{"compound": "Pd3PtZn4", "space_group": "Pmmm, No. 47", "method": "r²SCAN", "remark": "elastically unstable", "44 component of the elastic stiffness tensor in Voigt notation [GPa]": -20.2, "55 component of the elastic stiffness tensor in Voigt notation [GPa]": 79.7, "66 component of the elastic stiffness tensor in Voigt notation [GPa]": 79.8}
{"compound": "Rb2CdCl2F2", "space_group": "I4/mmm, No. 139", "system": "T/K = 300", "method": "r²SCAN+rVV10", "lattice thermal conductivity κ_L of an individual 100 nm crystallite along the a axis [W m⁻¹ K⁻¹]": 1.8, "κ_L along b in a single 100 nm grain [W m⁻¹ K⁻¹]": 1.8, "lattice thermal conductivity κ_L of an individual 100 nm crystallite along the c axis [W m⁻¹ K⁻¹]": 0.90}
{"compound": "La2Pu2O7", "space_group": "Fd-3m", "method": "r²SCAN+U", "theoretical minimum direct energy gap [eV]": 1.33, "theoretical E_gap with SO coupling [eV]": 1.09}
{"compound": "Mo2C", "space_group": "P-31m, No. 162", "method": "r²SCAN", "ε_1 at 633 nm": 0.79, "optical dielectric constant (imaginary part, 633 nm)": 26}
{"compound": "Ba3Ca2As4", "space_group": "C2/m, No. 12", "method": "r²SCAN+rVV10", "optical reflectivity R at 450 nm [%]": 36, "optical reflectivity R at 550 nm [%]": 35, "optical reflectivity R at 633 nm [%]": 33, "optical reflectivity R at 650 nm [%]": 32}
{"compound": "Sn2S3Se", "space_group": "Pm, No. 6", "method": "HSE06@PBE", "theoretical energy band gap [eV]": 1.7}
{"compound": "Zr3Ti", "space_group": "Imm2, No. 44", "method": "r²SCAN", "E_form [eV atom⁻¹]": 0.1}
{"compound": "Pb3Cd2S2Se3", "space_group": "R3m", "method": "LDA", "remark": "without LO-TO splitting", "highest Γ-point phonon frequency [cm^-1]": 228}
{"compound": "KNpF6", "space_group": "R-3m, No. 166", "method": "r²SCAN+U", "E_form [eV atom⁻¹]": -3.5}
{"compound": "RbK4Np3O12", "space_group": "Im-3m", "method": "r²SCAN", "electron DOS mass m_de [mₑ]": 29, "electron effective density of states (Nc) at 300 K [cm^-3]": 4e+21, "energy separation to the next conduction band of the same spin [eV]": 0.45, "hole DOS mass m_dh [mₑ]": 31, "300 K effective density of valence-band states N_V [cm^-3]": 4.2e+21, "E(VB) − E(VB−1) in the spin channel of the valence-band maximum [eV]": 0.60}
{"compound": "GeH2Br2", "space_group": "C2/c, No. 15", "method": "r²SCAN+D3(BJ)-ATM", "conduction-band effective mass [mₑ]": 0.62}
{"compound": "Y3AlN", "space_group": "Pm-3m, No. 221", "method": "r²SCAN", "bulk elastic modulus [GPa]": 93}
{"compound": "Sc8IrGa2", "space_group": "C2/m, No. 12", "method": "r²SCAN", "44 component of the elastic stiffness tensor in Voigt notation [GPa]": 51.6, "55 component of the elastic stiffness tensor in Voigt notation [GPa]": 29.4, "66 component of the elastic stiffness tensor in Voigt notation [GPa]": 50.7, "15 component of the elastic stiffness tensor in Voigt notation [GPa]": -6.7, "25 component of the elastic stiffness tensor in Voigt notation [GPa]": 0.4, "35 component of the elastic stiffness tensor in Voigt notation [GPa]": 7.3}
{"compound": "HgPb2Cl4", "space_group": "C2/m, No. 12", "system": "with the lattice vectors of HgPb2Br4", "method": "DD-RSH-CAM", "theoretical min. direct gap [eV]": 3.736}
{"compound": "Y2Ir4CuP3", "space_group": "P-4m2, No. 115", "method": "r²SCAN", "bare Drude plasma energy [eV]": 3.30, "minimum unscreened plasma energy over polarizations [eV]": 2.29, "ħω of the lowest plasmon [eV]": 19.67, "solar absorptivity of the opaque material [%]": 50, "daylight transmittance of a 10 nm film [%]": 24, "width of the energy range where the principal components of Re ε differ in sign [eV]": 0.00}
{"compound": "Cs2CeI6", "space_group": "P-3m1, No. 164", "method": "GGA-PBEsol", "E_form [eV atom⁻¹]": -1.6}